Calculated properties

HSE06 run on Mo2N3 [Cm], (010) surface, 4.3 Å film finished: surface electron affinity = 3.6 eV
r²SCAN with HSE06 band edges run on hexagonal YInO3 [P6_3cm], In on the Y site, on the 4b lattice site, (x, y, z) = (1/3, 2/3, 0.04) finished: unpaired electrons (charge +2) = 0.00, unpaired electrons (charge +1) = 1, unpaired electrons (charge 0) = 0.00
r²SCAN+rVV10 run on monoclinic C6H18I2N2 [P2_1/c] finished: energy above hull = 54 meV/atom, cohesive energy = 3.87 eV/atom, density = 2.11 g/cm³, formation energy with spin-orbit coupling = -0.273 eV/atom
PBEsol run on cubic MgYCu4 [F-43m] finished: volume = 15 Å³ per atom